Computed values

Within r²SCAN, the neutral point defect V_Al in Al₂Pd₄YCa [P-6m2, hexagonal] (Al-rich) is found to have a formation enthalpy of 2.33 eV.